Computed values

With r2SCAN, we obtain for monoclinic actinium platinum oxide (Ac$_3$PtO$_6$) [#10] a NN Pt–O separation of 1.99 Å and a NN Ac–O separation of 2.41 Å.
Calculations on monoclinic Mn-Ir compound MnIr$_3$ [#12] with r2SCAN yield a closest Ir–Ir contact distance of 2.69 Å and a NN Mn–Ir separation of 2.70 Å.
Calculations on orthorhombic Co-Zn compound Co$_3$Zn$_5$ [#65] with r2SCAN yield a NN Co–Zn separation of 2.54 Å.
With r2SCAN, we obtain for P2SeO7 [Pa-3] a NN P–O separation of 1.51 Å and a NN Se–O separation of 2.00 Å.
With r2SCAN, we obtain for ZrTaC [C2/m] a NN Ta–C separation of 2.16 Å and a NN Zr–C separation of 2.31 Å.
Calculations on monoclinic Sc-Nb-Al compound Sc$_6$NbAl$_3$ [#11] with r2SCAN yield a NN Sc–Nb separation of 2.86 Å, a NN Sc–Al separation of 2.90 Å and a closest Sc–Sc contact distance of 3.02 Å.
With r2SCAN, we obtain for Ni3Pt2Cu2 [C2/m] a closest Cu–Cu contact distance of 2.48 Å, a closest Ni–Ni contact distance of 2.51 Å, a NN Ni–Cu separation of 2.55 Å and a NN Ni–Pt separation of 2.55 Å.
With r2SCAN, we obtain for tetragonal Nb-Co-In compound NbCo$_3$In$_2$ [#123] a NN Nb–Co separation of 2.63 Å and a NN Co–In separation of 2.72 Å.
With r²SCAN+rVV10, we obtain for tetragonal Al$_2$SbP [#115] a NN Al–P separation of 2.42 Å and a NN Al–Sb separation of 2.61 Å.
With r2SCAN, we obtain for orthorhombic Hf-Zr-Ni compound HfZr$_3$Ni$_2$ [#42] a closest Ni–Ni contact distance of 2.61 Å, a NN Hf–Ni separation of 2.70 Å and a NN Zr–Ni separation of 2.71 Å.
With r2SCAN, we obtain for cubic bismuth nickel oxide (Bi$_{12}$NiO$_{20}$) [#197] a NN Ni–O separation of 1.81 Å and a NN Bi–O separation of 2.08 Å.
Calculations on monoclinic strontium lead tin selenide (Sr$_2$PbSnSe$_4$) [#10] with r²SCAN+rVV10 yield a NN Sn–Se separation of 3.06 Å, a NN Pb–Se separation of 3.09 Å and a NN Sr–Se separation of 3.09 Å.
With r²SCAN+rVV10, we obtain for triclinic C$_{12}$H$_8$CdN$_2$O$_3$S$_2$ [#2] a NN H–C separation of 1.08 Å, a NN N–C separation of 1.32 Å, a closest C–C contact distance of 1.36 Å, a NN O–S separation of 1.46 Å, a closest S–S contact distance of 2.06 Å and a NN Cd–O separation of 2.28 Å.
Calculations on orthorhombic La-Co-Bi compound La$_{12}$Co$_5$Bi [#71] with r2SCAN yield a closest Co–Co contact distance of 2.33 Å, a NN La–Co separation of 2.65 Å and a NN La–Bi separation of 3.65 Å.
Calculations on BaAl2Si2O8 [P21/c] with r2SCAN yield a NN Si–O separation of 1.61 Å, a NN Al–O separation of 1.72 Å and a NN Ba–O separation of 2.74 Å.
Calculations on trigonal potassium thulium magnesium bromide (KTmMgBr$_6$) [#163] with r²SCAN+rVV10 yield a NN Mg–Br separation of 2.68 Å, a NN Tm–Br separation of 2.75 Å and a NN K–Br separation of 3.22 Å.